Calculated properties

Task: estimate the r2SCAN result for Bi₃IrO₇(001) in Cmcm, #63 (terminated by Bi₂O₃ over 2 O and, on the other side, terminated by 2 O over BiIr).
Answer: mean specific surface energy 0.68 J/m² and mean surface stress (fxx + fyy)/2 (tension positive) 1.1 N/m

Task: estimate the r2SCAN result for the (010) surface of SrCaSnN in Cmcm (ending in half a plane of Sr over Sn and, on the other side, ending in half a plane of Sr over N).
Answer: mean specific surface energy 0.89 J/m² and mean surface stress (fxx + fyy)/2 (tension positive) 0.6 N/m

Task: estimate the r2SCAN result for LaAu₂In₂(001) in I4/mmm, #139 (terminated by half a plane of Au over La and, on the other side, terminated by half a plane of Au over 2 In).
Answer: mean specific surface energy 1.18 J/m² and mean surface stress (fxx + fyy)/2 (tension positive) 0.6 N/m

Q: What does r2SCAN give for La₂Ni₂GeSi(101̄0) in P6̄m2, #187 (terminated by half a plane of La over NiGe and, on the other side, terminated by half a plane of La over NiSi)?
A: The mean specific surface energy is 1.51 J/m² and the mean surface stress (fxx + fyy)/2 (tension positive) is 0.1 N/m.

Q: What does r2SCAN give for tetragonal Ru₂Sn₃(100) (terminated by Sn over 2 Ru and, on the other side, terminated by Sn over Sn and 2 Ru)?
A: The mean specific surface energy is 1.74 J/m² and the mean surface stress (fxx + fyy)/2 (tension positive) is 2.5 N/m.

Q: What does r2SCAN give for the (100) surface of Y3ScIn12 in P4/mmm (ending in 8 In over Y3ScIn4 and, on the other side, ending in Y3ScIn4 over 8 In)?
A: The mean specific surface energy is 0.84 J/m² and the mean surface stress (fxx + fyy)/2 (tension positive) is 1.9 N/m.

Task: estimate the r2SCAN result for the (10-11) surface of BaCaMgF6 in P-31c (ending in F over F and Mg and, on the other side, ending in F over F and Ca).
Answer: mean specific surface energy 0.67 J/m², filled surface-state level above Ev 0.47 eV, bulk CBM minus lowest unoccupied surface-state energy 0.23 eV and mean surface stress (fxx + fyy)/2 (tension positive) 0.4 N/m

Task: estimate the r2SCAN result for CsCl-type MgRh(111) (terminated by Mg over Rh and, on the other side, terminated by Rh over Mg).
Answer: mean specific surface energy 2.08 J/m² and mean surface stress (fxx + fyy)/2 (tension positive) 1.3 N/m